Simulation summary

VMnRu in I4mm, no. 107
functional: r2SCAN
colour CIELAB (L*): 82
colour CIELAB (a*): 1
colour CIELAB (b*): -2
colour CIELAB (C*): 2

La$_2$IrPt$_3$Sn$_4$ in P-4m2, no. 115
functional: r2SCAN
colour CIELAB (L*): 76
colour CIELAB (a*): -4
colour CIELAB (b*): 10
colour CIELAB (C*): 11

TiPt$_2$Au in P4/mmm, no. 123
functional: r2SCAN
colour CIELAB (L*): 80
colour CIELAB (a*): 0.00
colour CIELAB (b*): -1
colour CIELAB (C*): 1

ScRu$_5$Ga$_6$ in Immm, no. 71
functional: r2SCAN
colour CIELAB (L*): 75
colour CIELAB (a*): 0.00
colour CIELAB (b*): 2
colour CIELAB (C*): 2

PtIn$_3$ in Cmcm, no. 63
functional: r2SCAN
colour CIELAB (L*): 86
colour CIELAB (a*): 2
colour CIELAB (b*): -1
colour CIELAB (C*): 3

SrPdGe$_2$ in Cmcm, no. 63
functional: r2SCAN
colour CIELAB (L*): 72
colour CIELAB (a*): 2
colour CIELAB (b*): 6
colour CIELAB (C*): 6

Au5GaSb in P4/mmm
functional: r2SCAN
colour CIELAB (L*): 88
colour CIELAB (a*): 0.00
colour CIELAB (b*): 6
colour CIELAB (C*): 6

CoNiIr in Imm2
functional: r2SCAN
colour CIELAB (L*): 85
colour CIELAB (a*): 1
colour CIELAB (b*): 1
colour CIELAB (C*): 2

La$_2$Cu$_5$Ga in Cmcm, no. 63
functional: r2SCAN
colour CIELAB (L*): 79
colour CIELAB (a*): 5
colour CIELAB (b*): 2
colour CIELAB (C*): 5

Y$_2$Pt$_2$Ge in C2/c, no. 15
functional: r2SCAN
colour CIELAB (L*): 76
colour CIELAB (a*): -2
colour CIELAB (b*): 10
colour CIELAB (C*): 10

Sc$_2$Zn$_5$Ga in Cmcm, no. 63
functional: r2SCAN
colour CIELAB (L*): 77
colour CIELAB (a*): 4
colour CIELAB (b*): 9
colour CIELAB (C*): 10

SrIrGa$_4$ in Pmma, no. 51
functional: r2SCAN
colour CIELAB (L*): 80
colour CIELAB (a*): -2
colour CIELAB (b*): -1
colour CIELAB (C*): 2

CoPtO$_2$ delafossite
functional: r2SCAN+U
colour CIELAB (L*): 68
colour CIELAB (a*): 5
colour CIELAB (b*): -7
colour CIELAB (C*): 8

Ta4SnGeC2 in P-6m2
functional: r2SCAN
colour CIELAB (L*): 76
colour CIELAB (a*): 1
colour CIELAB (b*): 3
colour CIELAB (C*): 3

Ag5ZnGa6 in C2/m
functional: r2SCAN
colour CIELAB (L*): 93
colour CIELAB (a*): 0.00
colour CIELAB (b*): 0.00
colour CIELAB (C*): 0.00

Ca$_4$In$_3$Ge in Pmm2, no. 25
functional: r2SCAN
colour CIELAB (L*): 77
colour CIELAB (a*): 0.00
colour CIELAB (b*): 6
colour CIELAB (C*): 6

rutile PtO$_2$
functional: r2SCAN
colour CIELAB (L*): 61
colour CIELAB (a*): 0.00
colour CIELAB (b*): -1
colour CIELAB (C*): 1

CaIn in I4/mmm, no. 139
functional: r2SCAN
colour CIELAB (L*): 81
colour CIELAB (a*): 2
colour CIELAB (b*): 2
colour CIELAB (C*): 2

Ba$_2$MgAg$_4$Al$_3$ in P-4m2, no. 115
functional: r2SCAN
colour CIELAB (L*): 85
colour CIELAB (a*): 0.00
colour CIELAB (b*): 4
colour CIELAB (C*): 4

HfNiIr$_2$ in P4/mmm, no. 123
functional: r2SCAN
colour CIELAB (L*): 77
colour CIELAB (a*): 1
colour CIELAB (b*): -6
colour CIELAB (C*): 6

ZrNb$_4$Mo$_5$ in P4/mmm, no. 123
functional: r2SCAN
colour CIELAB (L*): 79
colour CIELAB (a*): 3
colour CIELAB (b*): 1
colour CIELAB (C*): 3

Ta$_2$Ni$_2$Ga in Cmmm, no. 65
functional: r2SCAN
colour CIELAB (L*): 78
colour CIELAB (a*): 1
colour CIELAB (b*): 3
colour CIELAB (C*): 3

Pd$_7$SnAs$_2$Te$_2$ in I4/mmm, no. 139
functional: r2SCAN
colour CIELAB (L*): 86
colour CIELAB (a*): -2
colour CIELAB (b*): 5
colour CIELAB (C*): 6

AuBi$_2$ in Pa-3, no. 205
functional: r2SCAN+rVV10
colour CIELAB (L*): 85
colour CIELAB (a*): 4
colour CIELAB (b*): -1
colour CIELAB (C*): 4